distrontium stannate (Sr₂SnO₄) (Cmce, orthorhombic), under biaxial strain of -2% in the (100) plane | rigid-ion Morse (force field) (remark: doubtful; without LO-TO splitting) | highest-frequency Γ mode without LO–TO splitting: 783 cm^-1
BiGa₄In₂ (P2/m, monoclinic) | r2SCAN | magnitude of the Bi quadrupole coupling constant: 232 MHz | highest nuclear quadrupole resonance frequency of bismuth: 37.0 MHz